Calculated properties

| Formula | Space group | Functional | Result |
|---|---|---|---|
| Pt$_2$SnTaTe$_8$ | P2/m, monoclinic | AM05 | unit cell volume 331.2 Å³; number of formula units Z 1 |
| Cd5Ga3 | Pmmm | PET-MAD-S 1.6 (machine-learned potential) | volume of the unit cell 163.7 Å³; number of atoms in the cell 8; volume per atom 20.46 Å³ |
| CdO$_2$Zn | P3m1, trigonal | DFT (LDA) | cell volume (4 atoms) 54.04 Å³; volume per atom 13.51 Å³ |
| Co$_2$Sc | Fd-3m, cubic | r²SCAN+D3 | volume of the conventional unit cell 322.1 Å³; number of atoms in the cell 24; volume per atom 13.42 Å³ |
| AcGaO3 | Pm-3m | DFT (r2SCAN) | volume of the conventional unit cell 61.35 Å³; number of formula units Z 1; volume per atom 12.27 Å³ |
| AgHfZr | P4/nmm, tetragonal | mBEEF | unit cell volume 122.5 Å³; number of formula units Z 2 |
| K2Na2PdH4 | I4/mmm | r²SCAN+rVV10 | cell volume 313.4 Å³; number of formula units Z 2 |
| Bi4CdTe7 | P-3m1 | HSE06+D3 | unit cell volume (Z = 1) 376.9 Å³ |
| O$_6$RbTe$_2$Y | Pnma, orthorhombic | HSE06+D3 | unit-cell volume (Z = 4) 683.2 Å³ |
| CaGa$_2$Ir$_2$ | P4/nmm, tetragonal | DFT (r2SCAN) | unit cell volume 181.5 Å³; number of atoms in the cell 10 |
| ReWSe4 | P-6m2, No. 187 | PBE+D3(BJ) | unit-cell volume (Z = 1) 117.9 Å³ |
| Ga$_2$GeI$_2$ | I-4m2, tetragonal | r²SCAN+rVV10 | unit cell volume 314.2 Å³; number of formula units Z 2 |
| Al$_2$Ca$_6$O | C2/m, monoclinic | r²SCAN+rVV10 | unit-cell volume (Z = 2) 475.6 Å³ |
| IrRh5Si4 | C2/m | MACE-MPA-0 (machine-learned potential) | unit cell volume 283.6 Å³; number of atoms in the cell 20 |
| Cs3RbN6I2 | P4 | DFT (PBEsol) | conventional cell volume (12 atoms) 339.8 Å³; volume per atom 28.32 Å³ |
| tetragonal perovskite potassium niobium oxide | - | DFT (PBEsol) | volume of the unit cell 64.00 Å³; number of atoms in the cell 5 |
| wittichenite BiCu$_3$S$_3$ | - | DFT (PBE) | unit cell volume 553.8 Å³; number of formula units Z 4 |
| C$_3$Nb$_2$Ta | Immm, orthorhombic | DFT (PBE) | volume of the conventional unit cell 134.9 Å³; number of formula units Z 2 |
| GaLiSTe | Aem2, orthorhombic | DFT (PBE) | cell volume (Z = 8) 829.0 Å³; volume per atom 25.91 Å³ |
| TlPbI3 | Pm-3m | MACE-MPA-0+D3(BJ) (machine-learned potential) | unit cell volume 238.7 Å³; number of formula units Z 1; volume per atom 47.74 Å³ |
| BaBr$_6$LaNa | P3, trigonal | PET-MAD-S 1.6 (machine-learned potential) | conventional cell volume 276.0 Å³; number of atoms in the cell 9 |
| CaIr2O4 | P2/m | r²SCAN+rVV10 | unit-cell volume 86.38 Å³; number of formula units Z 1 |
| Al$_2$LaO$_6$Sc | Imm2, orthorhombic | DFT (PBE) | unit cell volume (20 atoms) 209.7 Å³ |
| Bi$_3$Sr | Pm-3m, cubic | DFT (PBEsol) | conventional cell volume 124.0 Å³; number of atoms in the cell 4 |